PBEsol+DMFT predicts that CuAl2-type FeSn$_{2}$ (remark: not the ground state) has an electronic specific-heat coefficient γ of 58.77 mJ/(mol K²). r2SCAN meta-GGA gives triclinic Ba$_{3}$Te$_{4}$O$_{11}$ in P$\bar{1}$ a S$_{vib}$(50 K) of 72 J/(mol K), a S$_{vib}$(100 K) of 187 J/(mol K), a S$_{vib}$(200 K) of 373 J/(mol K), a S$_{vib}$(298 K) of 509 J/(mol K), a S$_{vib}$(600 K) of 788 J/(mol K) and a S$_{vib}$(1000 K) of 1010 J/(mol K). r2SCAN meta-GGA predicts that triclinic BiTiNbO$_{6}$ in P1 has a S$_{vib}$(50 K) of 16.2 J/(mol K), a S$_{vib}$(100 K) of 52.2 J/(mol K), a S$_{vib}$(200 K) of 126.9 J/(mol K), a S$_{vib}$(298 K) of 189.9 J/(mol K), a S$_{vib}$(600 K) of 324.9 J/(mol K) and a S$_{vib}$(1000 K) of 433.8 J/(mol K). PBEsol+DMFT gives trigonal CoCu$_{2}$Ag$_{2}$ in P3m1 (under 16 GPa pressure) an electronic specific-heat coefficient γ of 83.55 mJ/(mol K²). PBEsol+DMFT predicts that hexagonal VGe$_{2}$ in P6$_{2}$22 ((0001) plane strained biaxially by +1%) has an electronic specific-heat coefficient γ of 8.088 mJ/(mol K²). r²SCAN+rVV10 predicts that tetragonal Ca$_{4}$SnTe$_{5}$ in I4/mmm has a constant-volume heat capacity (Cv, 50 K) of 118 J/(mol K), a constant-volume heat capacity (Cv, 100 K) of 196 J/(mol K), a constant-volume heat capacity (Cv, 200 K) of 233 J/(mol K), a constant-volume heat capacity (Cv, 298 K) of 242 J/(mol K), a constant-volume heat capacity (Cv, 600 K) of 248 J/(mol K) and a constant-volume heat capacity (Cv, 1000 K) of 249 J/(mol K). PET-OMat, harmonic, on a structure that the potential relaxed and DFT didn't gives SrScO in P2/m an edge ratio ν$_{high}$/ν$_{low}$ of the lowest-lying vibrational band gap predicted by an ML potential (1 for a gapless spectrum) of 1, a vibrational zero-point energy calculated with a machine learning force field of 41.1 meV atom⁻¹ and a S$_{vib}$ (298 K, MLIP) of 94.2 J/(mol K). r²SCAN+U predicts that orthorhombic CePuI$_{4}$ in Imma has an energy above the ground-state hull of 23 meV atom⁻¹, a Fermi-level density of states of 0.53 per eV per atom, a bare linear specific-heat coefficient γ$_{b}$ of 7.44 mJ/(mol K²), a volumetric mass density of 5.71 g cm⁻³ and an electronic density of states N(E$_{F}$) with SO coupling of 0.67 per eV per atom.